We ran r²SCAN+rVV10 shifted to the HSE06 gap on Bi<sub>3</sub>SrO<sub>4</sub>Cl<sub>3</sub> [No. 107] and found that its ordinary refractive index at 589 nm is 2.39 and its refractive index at 589 nm for light polarized along c is 2.37.

We ran r²SCAN+rVV10 on PdBa<sub>2</sub>As<sub>2</sub> [No. 12] and found that its density of states at the Fermi energy is 0.47 per eV per atom.

When AlNb<sub>3</sub>N [No. 63] is calculated with DFT (r2SCAN), the interband part of Im ε(ω) at a photon energy of 0.5 eV is 53, the interband part of Im ε(ω) at a photon energy of 0.75 eV is 40, the interband part of Im ε(ω) at a photon energy of 1 eV is 33, the interband part of Im ε(ω) at a photon energy of 1.25 eV is 30, the interband part of Im ε(ω) at a photon energy of 1.5 eV is 30 and the interband part of Im ε(ω) at a photon energy of 2 eV is 25.

When the vanadium self-interstitial in scheelite-type VYO<sub>4</sub> [No. 88] is calculated with DD-RSH-CAM, the acceptor level (0/−) above E<sub>v</sub> is 4.86 eV.

When PtAgF<sub>5</sub> [No. 15] is calculated with r²SCAN with spin–orbit coupling (remark: The undoped crystal's own electrons and holes change the coefficient by 10 μV/K or more up to 10²⁰ per cm³ at 600 K and up to 10²¹ at 900 K, and the second set's often at heavier doping and lower temperature too. Those values, of which some even have their sign reversed, hang on the gap, and on giving electrons and holes the same relaxation time. r2SCAN usually makes a gap too narrow. HSE06 gives these bands a gap of 1.82 eV; The holes are so heavy that they may hop rather than move in bands, which the calculation assumes), the Seebeck coefficient S (undoped, DOS scattering, 300 K) is -643 μV K⁻¹, the Seebeck coefficient S (undoped, DOS scattering, 600 K) is -547 μV K⁻¹ and the Seebeck coefficient S (undoped, DOS scattering, 900 K) is -441 μV K⁻¹.

We ran r²SCAN+U on HfCr<sub>2</sub>Sr<sub>3</sub>O<sub>9</sub> [No. 5] and found that its electron density-of-states effective mass is 17 m_0, its conduction band effective density of states N<sub>c</sub> at 300 K is 1.7e+21 cm^-3, its spacing of the two lowest conduction bands in the spin channel of the CBM is 0.01 eV, its hole mass is 4.5 m_0, its hole density-of-states effective mass is 8.6 m_0 and its effective density of states at the valence band edge at 300 K is 6.4e+20 cm^-3.

We ran DFT (r2SCAN) on Ti<sub>8</sub>C<sub>3</sub>N<sub>3</sub>S<sub>2</sub> [No. 164] and found that its bulk resistivity times mean free path along the axis where the product is largest is 31.3 ×10⁻¹⁶ Ω m².

When CeMg<sub>2</sub>Si<sub>2</sub> [No. 123] is calculated with hybrid DFT (HSE06), the magnetic moment is 0.21 Bohr magnetons per atom.